First-principles data

* trigonal Al3MnN4 in P3m1, trigonal: DFT (r2SCAN) (remark: the magnetic order is undecided) maximum local magnetic moment 3.12 Bohr magnetons, saturation magnetic polarisation J_s 0.00 T, absolute DOS spin polarization at E_F 0.00 %
* Ta3MoCo2B4 in Pmm2: DFT (r2SCAN) maximum local magnetic moment 0.59 Bohr magnetons, saturation magnetic polarisation J_s 0.00 T, absolute DOS spin polarization at E_F 0.00 %, energy change from FM to the most stable non-FM ordering -7 meV per magnetic atom
* CsFeAl2F9 in C2/c: DFT (r2SCAN) (remark: the magnetic order is undecided) maximum local magnetic moment 3.42 Bohr magnetons, saturation magnetic polarisation J_s 0.00 T, energy change from FM to the most stable non-FM ordering 0.0 meV per magnetic atom
* orthorhombic V2CaO5 in Pmmn, orthorhombic: r²SCAN+U maximum local magnetic moment 0.71 Bohr magnetons, saturation magnetic polarisation J_s 0.00 T, energy change from FM to the most stable non-FM ordering -14.7 meV per magnetic atom
* orthorhombic IrFe2 in Cmcm, orthorhombic: DFT (r2SCAN) maximum local magnetic moment 3.21 Bohr magnetons, saturation magnetic polarisation J_s 2.09 T, absolute DOS spin polarization at E_F 31 %, energy change from FM to the most stable non-FM ordering 76 meV per magnetic atom
* cubic InFeRh2 in Fm-3m, cubic: DFT (r2SCAN) maximum local magnetic moment 3.49 Bohr magnetons, saturation magnetic polarisation J_s 0.88 T, absolute DOS spin polarization at E_F 62 %, energy change from FM to the most stable non-FM ordering 111 meV per magnetic atom
* rhombohedral U2SbTe in R-3m, rhombohedral: r²SCAN+rVV10 maximum local magnetic moment 2.64 Bohr magnetons, saturation magnetic polarisation J_s 0.56 T, absolute DOS spin polarization at E_F 40 %, energy change from FM to the most stable non-FM ordering 36 meV per magnetic atom
* TaCo2B3 in Pnma: DFT (r2SCAN) maximum local magnetic moment 1.10 Bohr magnetons, saturation magnetic polarisation J_s 0.39 T, absolute DOS spin polarization at E_F 8 %, energy change from FM to the most stable non-FM ordering 6 meV per magnetic atom
* triclinic RuScAu2O6 in P-1, triclinic: DFT (r2SCAN) maximum local magnetic moment 1.38 Bohr magnetons, saturation magnetic polarisation J_s 0.01 T, absolute DOS spin polarization at E_F 24 %, energy change from FM to the most stable non-FM ordering -35 meV per magnetic atom
* thiospinel Cr2MgS4: r²SCAN+rVV10 maximum local magnetic moment 2.79 Bohr magnetons, saturation magnetic polarisation J_s 0.54 T, energy change from FM to the most stable non-FM ordering 9 meV per magnetic atom
* hexagonal HfYN2 in P6_3/mmc, hexagonal: DFT (r2SCAN) (remark: the magnetic order is undecided) maximum local magnetic moment 0.05 Bohr magnetons, saturation magnetic polarisation J_s 0.04 T, absolute DOS spin polarization at E_F 20 %
* monoclinic TiMnCa2O6 in P2_1/c, monoclinic: DFT (r2SCAN) maximum local magnetic moment 2.44 Bohr magnetons, saturation magnetic polarisation J_s 0.00 T, energy change from FM to the most stable non-FM ordering -17 meV per magnetic atom